Simulation summary

compound; symmetry; functional; result
ThPaSe4; P2/m; r2SCAN+D4; "cell volume 198.4 Å³; number of formula units Z 1"
Zr3N; P6322; SevenNet-l3i5 (machine-learned potential); cell volume V (8 atoms) 148.0 Å³